Simulation summary

Within HSE06 hybrid DFT, MgHfPd2 (space group Cmmm) is found to have a unit cell volume of 140.5 Å³ and a number of atoms in the cell of 8. triclinic YLaSiGeO7 (space group P1) was studied in r2SCAN meta-GGA, where its unit cell volume (Z = 1) equals 156.8 Å³ and its volume per atom equals 14.25 Å³. vacancy-ordered double perovskite cesium tin(IV) bromide was studied in LAK, where its unit cell volume equals 1305 Å³ and its number of formula units Z equals 4. Within r2SCAN+rVV10, Hg3O2(SO4) (space group P31) is found to have a unit cell volume (30 atoms) of 428.1 Å³.